## Pd₂Pt₂Cu (space group R3̄m)
DFT-r2SCAN results
interband ε2 (3 eV): 10
interband ε2 (5 eV): 4.5

## cubic Tm₂O₃, U: 5, valence: 3
r²SCAN+U, with Tm³⁺ and U = 5 eV results
position of the highest filled 4f level by r2SCAN+U: -1.7 eV
position of the lowest empty 4f level by r2SCAN+U: 4.6 eV

## Na2PdNiO4 (space group P2/m)
DFT-r2SCAN results
lattice constant a: 5.318 Å
lattice constant b: 3.050 Å
lattice constant c: 5.495 Å
β of the conventional cell: 108.7 °

## Ni2Al (space group I4/mmm), on the lattice of Pt2Al
MACE-MPA-0 (machine-learned potential) results
lowest optical phonon at the zone centre (negative if imaginary): 77.86 cm⁻¹

## Ba₂LaCu₆ (space group P6/mmm)
DFT-r2SCAN results
electrons per atom (filled shells, Cu 3d): 9.8
band centre from the Fermi level (filled shells, Cu 3d): -3.00 eV

## Zr4Mn7Ge6 (space group Im-3m)
r²SCAN with spin–orbit coupling results
orbital moments (spins along a, Zr): -0.004 μB

## CsYMo₂O₈ (space group P2/c), n-type carriers
HSE06 with spin–orbit coupling results
Seebeck coefficient at 600 K (doping 1e+18 per cm³): -734 μV/K
Seebeck coefficient at 600 K (doping 1e+19 per cm³): -536 μV/K
Seebeck coefficient at 600 K (doping 1e+20 per cm³): -339 μV/K
Seebeck coefficient at 600 K (doping 1e+21 per cm³): -155 μV/K

## a-(Ta₂O₅)₀.₅₃₈(SiO₂)₀.₄₆₂
r²SCAN+rVV10 results
remark: a learned potential made the glass
density: 6.04 g/cm³

## NbVIr₂Sn₂ (space group Pm)
DFT-r2SCAN results
electron mass (normal to the ab plane): 0.38 m_e
electron mass (along b): 0.52 m_e
electron mass (along a): 0.54 m_e

## PtAg₂ (space group P3̄m1)
DFT-r2SCAN results
field gradient Vzz (Ag): -3.41 ×10²¹ V/m²
field gradient's asymmetry (Ag): 0.00

## Mn₃Al₂Si (space group Cmmm)
rVV10 results
formation energy: -0.26 eV/atom

## HfZrO₄ (space group Pc), yttrium-fluorine pair (Y_Zr–F_O), an ordered alloy
DFT-r2SCAN results
metastable transition level above valence band (0/-1): 4.62 eV
metastable transition level above valence band (-1/-2): 4.57 eV

## Y2Te3 (space group Immm), (103) surface
r²SCAN+rVV10 results
surface energy: 0.54 J/m2

## BiIrSe (space group P213), at 600 K
DFT-r2SCAN results
frequency below which heat is carried in 100 nm grains (50%): 55 cm-1
frequency below which heat is carried in 100 nm grains (90%): 92 cm-1

## BaZrN₂ (space group P4/nmm), aluminum replacing zirconium, in the growth that favours it most
r²SCAN with HSE06 band edges results
formation energy with Fermi level at valence band top (charge +2): 1.85 eV
formation energy with Fermi level at valence band top (charge 0): 2.21 eV
formation energy with Fermi level at valence band top (charge -1): 2.92 eV

## GaAl3N4 (space group C2/m), at 12 GPa
DFT-r2SCAN results
longest distance from Ga to its first shell of neighbours: 2.050 Å
change in volume: -4.010 %